Formula, Space group, Functional, Result
NiTa2F12, "P-1, no. 2", r²SCAN+U+rVV10, electron affinity EEA of the free-standing monolayer 4.38 eV; net magnetic moment of the monolayer 2 μB per formula unit; layer height h from lowest to highest nucleus 7.42 Å; interlayer spacing in the crystal 8.25 Å; shortest interlayer contact 2.79 Å
PaOBr, "C2/m, no. 12", r²SCAN+rVV10, electron affinity EEA of the free-standing monolayer 3.83 eV; layer height h from lowest to highest nucleus 6.91 Å; layer strain upon isolation from the bulk 0.0 %; interlayer spacing in the crystal 9.96 Å; shortest interlayer contact 3.80 Å
AuAsTe2, "P2, no. 3", r²SCAN+rVV10, electron affinity EEA of the free-standing monolayer 3.70 eV; layer height h from lowest to highest nucleus 2.31 Å; interlayer spacing in the crystal 4.43 Å; shortest interlayer contact 3.24 Å
RaOs2F12, "P-1, no. 2", r²SCAN+rVV10, electron affinity EEA of the free-standing monolayer 6.46 eV; layer height h from lowest to highest nucleus 7.87 Å; interlayer spacing in the crystal 8.65 Å; shortest interlayer contact 2.77 Å
AuTeI, "P2_1/c, no. 14", r²SCAN+rVV10, electron affinity EEA of the free-standing monolayer 4.83 eV; layer height h from lowest to highest nucleus 4.68 Å; interlayer spacing in the crystal 7.02 Å; shortest interlayer contact 3.64 Å
Mg(ClO3)2·2H2O, P21/c, r²SCAN+rVV10, electron affinity EEA of the free-standing monolayer 0.99 eV; layer height h from lowest to highest nucleus 4.61 Å; interlayer spacing in the crystal 6.17 Å; shortest interlayer contact 1.82 Å
AlTe, "R3m, no. 160", r²SCAN+rVV10, electron affinity EEA of the free-standing monolayer 3.49 eV; layer height h from lowest to highest nucleus 5.09 Å; layer strain upon isolation from the bulk 0.0 %; interlayer spacing in the crystal 8.67 Å; shortest interlayer contact 4.29 Å
CeGeI6, C2/m, r²SCAN+rVV10, electron affinity EEA of the free-standing monolayer 5.70 eV; layer height h from lowest to highest nucleus 4.15 Å; interlayer spacing in the crystal 6.30 Å; shortest interlayer contact 4.23 Å
CaSn2O3, "Pnma, no. 62", r²SCAN+rVV10, electron affinity EEA of the free-standing monolayer 2.68 eV; layer height h from lowest to highest nucleus 4.08 Å; interlayer spacing in the crystal 6.97 Å; shortest interlayer contact 3.91 Å